First-principles data

* monoclinic Al2Zn2Se5 (No. 4): HSEsol volume of the unit cell 422.5 Å³, number of formula units Z 2, volume per atom 23.47 Å³
* Mg7CdZn2S6Se4 (P1): PET-OMat-S (machine-learned potential) cell volume 483.5 Å³, number of atoms in the cell 20